Calculated properties

crystal & space group & system & theory & volume [Å³/atom] \\
\hline
HfVInC & P-6m2 & - & r2SCAN & 16 \\
Ni$_{3}$CuAs$_{8}$O$_{16}$ & C222, orthorhombic & - & r2SCAN & 14 \\
hafnium(IV) telluride (HfTe$_{2}$) & R$\bar{3}$m, rhombohedral & - & LDA & 28 \\
tetragonal Nb$_{4}$N$_{3}$ & - & - & r²SCAN+rVV10 & 12 \\
RbH$_{2}$PO$_{4}$·H$_{2}$O & P2$_{1}$/c, monoclinic & - & r2SCAN & 12 \\
Rb$_3$Tm(BO$_3$)$_2$ & P$\bar{3}$m1 & - & r2SCAN & 16 \\
Cu2CdO3 & Pmmn & - & r²SCAN+U & 12 \\
BaCaPd2O6 & Amm2 & - & HSE06 & 12 \\
CdZn3Se4 & P-4m2 & +0.75% biaxial strain in the (110) plane & r2SCAN & 24 \\
Al$_{2}$Te$_{2}$Se & Cmc2$_{1}$, orthorhombic & - & r²SCAN+rVV10 & 30 \\
V$_{2}$Sc & P6/mmm, hexagonal & +2% biaxial strain in the (0001) plane & PBEsol & 16 \\
Cu$_{3}$Pd$_{5}$ & Cmmm, orthorhombic & - & r2SCAN & 14 \\
Mn$_{4}$Ca$_{3}$SrO$_{12}$ & Pm, monoclinic & - & r²SCAN+U & 10 \\
Zr$_{4}$C$_{2}$SbS & P$\bar{6}$m2, hexagonal & - & TM & 16 \\
LiNaKAs & Pmn2$_{1}$, orthorhombic & - & r2SCAN & 27 \\
PdMnSeS$_{3}$ & Cm, monoclinic & - & r²SCAN+rVV10 & 19 \\